Ba1 Ge1 Li2 S1 Se3 in Cm, No. 8
functional: r2SCAN+rVV10
modulus of the barium nuclear quadrupole coupling e²Qq/h: 13.3 MHz
highest zero-field quadrupole resonance frequency of the Ba nuclei: 6.75 MHz
Vzz(Ge): -1.13 ×10²¹ V/m²
(Vxx − Vyy)/Vzz at the Ge site: 0.12
modulus of the germanium nuclear quadrupole coupling e²Qq/h: 5.36 MHz
highest zero-field quadrupole resonance frequency of the Ge nuclei: 0.892 MHz